Simulation summary

According to r2SCAN, Sc2Pt4InSi (Amm2) has an unscreened plasma energy of the conduction electrons of 3.25 eV, a minimum unscreened plasma energy over polarizations of 2.21 eV, an energy of the lowest plasmon mode of 12.74 eV, a total solar absorptance of an opaque surface of 48 %, a daylight transmission at 10 nm thickness of 26 % and a width of the photon-energy range with hyperbolic dispersion of 0.25 eV.

At the r2SCAN level, Sc2TaAg (P4/mmm) shows a main component V_zz of the EFG tensor at Sc of -1.08 ×10²¹ V/m², an EFG asymmetry (Sc) of 0.00, a Sc quadrupolar coupling constant C_Q (absolute value) of 5.73 MHz, a highest-frequency Sc NQR line of 1.23 MHz, a main component V_zz of the EFG tensor at Ta of 7.90 ×10²¹ V/m² and an EFG asymmetry (Ta) of 0.00.

At the HSEsol level, ordered Mg0.5Cd0.5S (I-42d) shows a static relative permittivity of 7.3.

According to r2SCAN, Ca3P14 (P21/c) has an enthalpy of formation of -0.50 eV atom⁻¹.

According to r2SCAN, Ni7Pt (Fm-3m) has a total magnetic moment per atom of 0.70 μB per atom.

According to HSE06, cubic CdTe(100) on top of chalcopyrite AgInTe2(001), coincidence cell 2 (remark: not checked against measurements) has an E_v(CdTe) - E_v(AgInTe2) of -0.39 eV and an E_c(CdTe) - E_c(AgInTe2) of 0.11 eV.

At the r²SCAN+rVV10 level, a cubic DyH2(110)/orthorhombic SrSn(010) stack shows an ideal work of separation (W_sep) of 1.34 J/m^2, a shortest interatomic distance across the interface of 2.51 angstrom and a Φ(DyH2) − Φ(SrSn) of -0.34 eV.

According to r²SCAN-L, V3WB8 (P6/mmm) has a density of states within about 0.4 eV of the Fermi energy of 0.439 states/eV per atom.

According to r2SCAN, the 119Sn nuclear gamma resonance (NGR) spectrum of LaYNi4Sn2 (P-6m2) has a δ(Sn) relative to CaSnO3 or SnO2 of 1.49 mm/s, an electric quadrupole splitting at the tin nucleus of -1.21 mm/s, a main component V_zz of the EFG tensor at Sn of 14.6 ×10²¹ V/m² and an EFG asymmetry (Sn) of 0.00.

At the r2SCAN level, SrBe13 (Fm-3c) shows a superconducting Tc (mu* = 0.10) of 0.00 K and a superconducting Tc (mu* = 0.16) of 0.00 K.

According to HSE06+SOC, electrons in SrY2O4 (Fd-3m) has a Seebeck coefficient at 300 K and a carrier concentration of 1e+18 cm⁻³ of -393 μV K⁻¹, a Seebeck coefficient at 300 K and a carrier concentration of 1e+19 cm⁻³ of -203 μV K⁻¹ and a Seebeck coefficient at 300 K and a carrier concentration of 1e+20 cm⁻³ of -63 μV K⁻¹.

At the r²SCAN+rVV10 level, Ta3TeIBr6 (P3m1) shows a cell volume per atom of 27.9 Å3/atom.